Task: estimate the r²SCAN result for CaMn$_{4}$P$_{12}$ (Im-3, #204).
Answer: real part of the dielectric function at 633 nm 19 and imaginary part of the dielectric constant at a wavelength of 633 nm 11

Q: What does r²SCAN give for AuLaSi (P6$_{3}$/mmc, #194)?
A: The real part of the dielectric function at 633 nm is 2.6 and the imaginary part of the dielectric constant at a wavelength of 633 nm is 11.

Q: What does r²SCAN give for Sr2ScRhO6 (Fm-3m)?
A: The real part of the dielectric function at 633 nm is 1.6 and the imaginary part of the dielectric constant at a wavelength of 633 nm is 4.2.

Task: estimate the r²SCAN result for Co$_{5}$Pt (P4/mmm, #123).
Answer: real part of the dielectric function at 633 nm -8.3 and imaginary part of the dielectric constant at a wavelength of 633 nm 20

Task: estimate the r²SCAN result for PdPt$_{9}$Ti$_{2}$ (P4/mmm, #123).
Answer: real part of the dielectric function at 633 nm -3.2 and imaginary part of the dielectric constant at a wavelength of 633 nm 40

Task: estimate the r²SCAN result for CoGa$_{3}$Sc$_{3}$Sn$_{2}$ (P-62m, #189).
Answer: real part of the dielectric function at 633 nm 12 and imaginary part of the dielectric constant at a wavelength of 633 nm 22

Task: estimate the r²SCAN result for Nb$_{12}$Rh$_{3}$Ta (Pmmm, #47).
Answer: real part of the dielectric function at 633 nm -7.3 and imaginary part of the dielectric constant at a wavelength of 633 nm 39

Task: estimate the r²SCAN result for ScNbAl4 (F-43m).
Answer: real part of the dielectric function at 633 nm 6.9 and imaginary part of the dielectric constant at a wavelength of 633 nm 33